Calculated properties

r²SCAN gives monoclinic Na6H5F (space group C2/m) a K0 of 28 GPa.